Computed values

At the r2SCAN level, kyawthuite (BiSbO4) (C2/c) shows a directionally averaged linear thermal expansion coefficient αL at 100 K of 4.3 ppm/K, a directionally averaged linear thermal expansion coefficient αL at 200 K of 7.0 ppm/K, a directionally averaged linear thermal expansion coefficient αL at 300 K of 8.5 ppm/K, a directionally averaged linear thermal expansion coefficient αL at 400 K of 9.3 ppm/K, a directionally averaged linear thermal expansion coefficient αL at 500 K of 9.8 ppm/K and a directionally averaged linear thermal expansion coefficient αL at 700 K of 10.2 ppm/K. At the r2SCAN level, europium iron arsenide (#139) shows a directionally averaged linear thermal expansion coefficient αL at 100 K of 11.2 ppm/K, a directionally averaged linear thermal expansion coefficient αL at 200 K of 14.1 ppm/K, a directionally averaged linear thermal expansion coefficient αL at 300 K of 14.8 ppm/K, a directionally averaged linear thermal expansion coefficient αL at 400 K of 14.9 ppm/K, a directionally averaged linear thermal expansion coefficient αL at 500 K of 14.9 ppm/K and a directionally averaged linear thermal expansion coefficient αL at 700 K of 14.8 ppm/K.